First-principles data

1. Mg₄Sb₂O₉ [P3̄c1, No. 165], Sb on the Mg site, site 4d at 1/3 2/3 0.02: r2SCAN with HSE06 band edges (remark: further charges may be stable) zero-phonon line energy E_ZPL for capture of a hole by the defect with charge +1 2.85 eV, reorganization energy for hole capture by the q = +1 defect 0.91 eV, ⟨ħω⟩ (h⁺ capture, initial q = +1) 69 meV, lower-bound Huang-Rhys factor for capture of a hole by the defect with charge +1 13.1, crossing-point barrier for nonradiative multiphonon hole capture by the center in charge state +1 1.03 eV, peak emission energy Eem for hole capture at charge +1 (if radiative) 1.94 eV
2. BiAlCl6 [P21/c]: r2SCAN+rVV10 energy above the convex hull 12 meV atom⁻¹, cohesive energy per atom 3.30 eV/atom, density ρ 3.28 g/cm^3, SOC-corrected formation energy -1.481 eV/atom
3. Rb2Tm2NpSe6 [C2/m]: r2SCAN+rVV10 (remark: 4f levels left out) energy above the convex hull 8 meV atom⁻¹, density ρ 5.77 g/cm^3, total mag. moment w/o 4f contribution 0.00 μB per formula unit
4. ScAm₂NbO₇ [Imma, No. 74]: DFT-r2SCAN valence-band effective DOS at room temperature 3.6e+19 per cm³, separation of the two highest valence bands in the VBM spin channel 0.11 eV, depth of the opposite-spin valence-band top below the VBM 2.17 eV
5. Rb₂Ce₂DyS₆ [C2/m, No. 12]: DFT-HSE06 (remark: 4f levels left out) calculated band-gap energy 0.0 eV
6. Mg₂Sc₂O₅ [P6₃/mmc, No. 194], -1.5% uniaxial strain along [1-100]: SevenNet-l3i5 (machine-learned potential) volume per atom 12 Å³/atom
7. WNi₂Pt [Pnma, No. 62]: DFT-r2SCAN mean W Bader volume 13.0 Å³, mean Ni Bader volume 10.6 Å³, mean Pt Bader volume 17.2 Å³
8. Mn(C₄H₄N₂)₂(SeCN)₂ [C2/m, No. 12]: r2SCAN+rVV10 electron effective mass 4.00 mₑ
9. CdZn₃Se₄ [P4̄m2, No. 115], F atom occupying a Se lattice site, site 2g at 0 0.5 0.14: r2SCAN+rVV10 with HSE06 band edges (remark: further charges may be stable) E(+/−) - E_VBM 1.34 eV, E_CBM - E(+/−) 0.76 eV
10. La₂Mn₂Zn₁₅ [R3̄m, No. 166]: DFT-r2SCAN closest Mn–Mn contact distance 2.58 Å, closest Zn–Zn contact distance 2.58 Å, La–Mn nearest-neighbor distance 3.21 Å
11. Hf₄CuGaC₂ [P6̄m2, No. 187]: DFT-r2SCAN ε2 at 0.5 eV excluding the intraband (Drude) term 42, ε2 at 0.75 eV excluding the intraband (Drude) term 41, ε2 at 1 eV excluding the intraband (Drude) term 42, ε2 at 1.25 eV excluding the intraband (Drude) term 32, ε2 at 1.5 eV excluding the intraband (Drude) term 20, ε2 at 2 eV excluding the intraband (Drude) term 13
12. Ni7CuIn4 [P-6m2]: DFT-PBEsol electronic density of states near the Fermi level (within about 0.4 eV) 0.695 states/eV per atom
13. TaW2S4Se2 [P3m1], +1.5% biaxial strain in the (0001) plane: r2SCAN+D3(BJ) volume per atom 20 Å³/atom
14. Zn₂(BO₃)(OH) [P2₁, No. 4]: r2SCAN+rVV10 incompressibility 36 GPa
15. Tb₄N₂Se₃ [C2/m, No. 12]: DFT-r2SCAN Tb–N nearest-neighbor distance 2.16 Å, Tb–Se nearest-neighbor distance 2.83 Å
16. NiCrO(PO₄) [C2/c, No. 15]: r2SCAN+U electron DOS mass mde 1.3 mₑ, 300 K effective density of conduction-band states NC 3.8e+19 per cm³, energy distance to the next-lowest conduction band with the same spin orientation 0.36 eV, energy separation to the opposite-spin conduction band minimum 1.07 eV, effective mass of a hole (m*h) 2.5 mₑ, valence-band density-of-states effective mass 2.1 mₑ
17. Mg₂NiTi₅N₈ [C2/m, No. 12]: DFT-r2SCAN (remark: the magnetic order is undecided) magnetic moment per atom 0.0 Bohr magnetons per atom
18. Sc5Au4In [P4/mmm], neutral Sc-on-In antisite, 40-atom cell: DFT-r2SCAN electronic density of states near the Fermi level (within about 0.4 eV) 0.812 states/eV per atom
19. Nb₂Mn₄GeSi [P4/mmm, No. 123]: DFT (LDA) (remark: doubtful: it includes the strain energy of another functional's geometry) E_form -0.2 eV/atom
20. GaAlS3 [Cc], at 300 K: DFT-r2SCAN cubic anharmonic force as a percentage of the harmonic force at classical thermal displacements 17, four-phonon scattering as a percentage of all scattering of heat-carrying phonons 11, wave-like tunneling share of κL in percent 1
21. Cs2NiCrS4 [Fddd]: DFT-r2SCAN mean-field ordering temperature 243 K, asymptotic Curie temperature -482 K, magnon bandwidth 260 meV
22. Ta₂ZrN₃ [P6₃/mmc, No. 194]: PET-MAD-S 1.6 (machine-learned potential) incompressibility 248 GPa
23. ZrTi2Ni6 [P-1]: DFT-r2SCAN Fermi-level DOS projected onto Zr 4d orbitals (per eV per Zr atom) 0.53, Fermi-level DOS projected onto Ti 3d orbitals (per eV per Ti atom) 0.72, Fermi-level DOS projected onto Ni 3d orbitals (per eV per Ni atom) 0.39
24. Nb3CuC [Cmcm]: DFT-r2SCAN Nb–C nearest-neighbor distance 2.18 Å, Nb–Cu nearest-neighbor distance 2.60 Å
25. cubic perovskite YRh₃B: r2SCAN + spin-orbit coupling orbital moment of Rh for a-axis magnetisation 0.007 μB
26. Hf₂CuAs₄ [P4̄m2, No. 115]: DFT-r2SCAN DOS at the Fermi level (SOC included) 0.17 per eV per atom
27. Y₂Pd₃Sn₅ [Cmc2₁, No. 36]: DFT-r2SCAN E_form -0.7 eV/atom
28. Ac₂ONF [P3m1, No. 156]: DFT-r2SCAN basal-plane hole effective mass 2.6 mₑ, c-axis hole effective mass 3.3 mₑ
29. GdAgSe₂ [I4₁md, No. 109]: r2SCAN+rVV10 asymptotic Curie temperature -24 K
30. karrooite (MgTi₂O₅) [Cmcm, No. 63]: DFT-HSE06 calculated minimum direct band gap 4.53 eV; vs measured: band gap 3.4 eV (pseudobrookite)
31. Sr₃La₂Ge₂S₄ [R3̄m, No. 166]: r2SCAN+rVV10 incompressibility 61 GPa
32. Zr5Mn4Cu [P4/mmm]: DFT-r2SCAN main component Vzz of the EFG tensor at Cu -1.35 ×10²¹ V/m², EFG asymmetry (Cu) 0.00, magnitude of e²qQ/h at the Cu site 7.18 MHz, position of the highest-frequency peak in the copper NQR spectrum 3.59 MHz